Simulation summary

According to PET-OMat-S+D3(BJ) (machine-learned potential), a freestanding sheet of hexagonal MoSeTe (P6_3mc) (layer count 1) has an energy of cleavage of 0.6 J/m^2. At the rVV10 level, a freestanding sheet of tetragonal zinc iodide (ZnI2) (P4_2/nmc) (3L) shows an energy of cleavage of 0.3 J/m^2. At the r²SCAN+D3(BJ) level, a freestanding sheet of monoclinic ZrSn2S3Se3 (Cm) (layer count 1) shows an energy of cleavage of 0.3 J/m^2. According to CHGNet 0.3.0+D3(BJ) (machine-learned potential), a freestanding sheet of rhombohedral molybdenum disulfide (layer count 1) has an energy of cleavage of 0.5 J/m^2. At the PET-MAD-S 1.6+D3(BJ) (machine-learned potential) level, a freestanding sheet of rhombohedral BiSbTe3 (R3m) (layer count 1) shows an energy of cleavage of 0.3 J/m^2. According to PBE+D3(BJ), a sheet of ZrSn2PtSe8 (P2/m) (2 layers) has an energy of cleavage of 0.4 J/m^2. According to r²SCAN+D4, a sheet of AlSe (C2/m) (4 layers) has an energy of cleavage of 0.2 J/m^2. At the PBE+D3(BJ) level, a freestanding sheet of trigonal titanium disulfide (TiS2) (P-3m1) (layer count 1) shows an energy of cleavage of 0.5 J/m^2. At the PBE+D3(BJ) level, a freestanding sheet of orthorhombic Bi2PCl2I (Pmn2_1) (layer count 1) shows an energy of cleavage of 0.3 J/m^2. According to PET-OMAD-S+D3(BJ) (machine-learned potential), a freestanding sheet of monoclinic Ga4Se3S (Cm) (4L) has an energy of cleavage of 0.5 J/m^2. According to PBE+D3(BJ), a freestanding sheet of rhombohedral TiPS3 (R-3) (3L) has an energy of cleavage of 0.4 J/m^2. At the r²SCAN+D3(BJ) level, a freestanding sheet of monoclinic Sn2ZnO3 (P2_1/m) (2L) shows an energy of cleavage of 0.4 J/m^2. At the r²SCAN+rVV10 level, a freestanding sheet of rucklidgeite (PbBi2Te4) (layer count 1) shows an energy of cleavage of 0.3 J/m^2. According to PBE+D3(BJ), a sheet of HfZrS4 (P2/m) (1 layer) has an energy of cleavage of 0.4 J/m^2. At the LDA level, a freestanding sheet of paraguanajuatite (bismuth selenide) (2L) shows an energy of cleavage of 0.3 J/m^2. According to PBE+D3(BJ), a sheet of Ga2TeSe (R3m) (3 layers) has an energy of cleavage of 0.3 J/m^2. At the PBEsol+D3(BJ) level, a freestanding sheet of trigonal Sn2GeSe6 (P-31m) (layer count 1) shows an energy of cleavage of 0.6 J/m^2. According to PET-MAD-S 1.6+D3(BJ) (machine-learned potential), a sheet of Hf3ZrS8 (P2/m) (2 layers) has an energy of cleavage of 0.4 J/m^2. At the PET-OMat-S+D3(BJ) (machine-learned potential) level, a freestanding sheet of CdI2-type tin diselenide (4L) shows an energy of cleavage of 0.4 J/m^2. According to r²SCAN+rVV10, a sheet of WMoO6 (Pmc21) (1 layer) (remark: doubtful: it includes the strain energy of another functional's geometry) has an energy of cleavage of 0.4 J/m^2. At the LDA level, a freestanding sheet of brucite MgH2O2 (P-3m1) (3L) shows an energy of cleavage of 0.7 J/m^2. According to PBE+D3(BJ), a freestanding sheet of monoclinic MoReSe4 (Cm) (3L) has an energy of cleavage of 0.6 J/m^2. At the LDA level, a sheet of ZrTiSe4 (P2/m) (2 layers) shows an energy of cleavage of 0.3 J/m^2. According to PET-MAD-S 1.6+D3(BJ) (machine-learned potential), a freestanding sheet of trigonal LaScTe3 (P3m1) (2L) has an energy of cleavage of 0.3 J/m^2. At the PBE+D3(BJ) level, a freestanding sheet of orthorhombic GaSBr (Pmmn) (layer count 1) shows an energy of cleavage of 0.3 J/m^2. According to PBE+D3(BJ), a sheet of 1T-Nb2CS2 (P-3m1) (1 layer) has an energy of cleavage of 0.6 J/m^2. At the PBE+D3(BJ) level, a freestanding sheet of Td-tantalum iridium telluride (2L) shows an energy of cleavage of 0.6 J/m^2. At the rev-vdW-DF2 level, a freestanding sheet of α-tin selenide (4L) (remark: doubtful) shows an energy of cleavage of 0.5 J/m^2. At the LDA level, a freestanding sheet of hexagonal boron nitride (BN) (P-6m2) (layer count 1) shows an energy of cleavage of 0.2 J/m^2. At the vdW-DF-C09 level, a freestanding sheet of orthorhombic germanium monosulfide (Pnma) (layer count 1) (remark: doubtful: it relaxed to a cell whose proportions differ from the given one's by over 8%) shows an energy of cleavage of 0.7 J/m^2. According to LDA, a sheet of GeSSe (P3m1) (1 layer) has an energy of cleavage of 0.2 J/m^2. At the PBE+D3(BJ) level, a freestanding sheet of monoclinic ZrSnS4 (P2/m) (2L) shows an energy of cleavage of 0.4 J/m^2.